Cd4S3Se in Cm; r2SCAN+rVV10; formation energy: -0.81 eV per atom
Rb2Np3HfO12 in No. 166; r2SCAN+U; formation energy: -2.95 eV per atom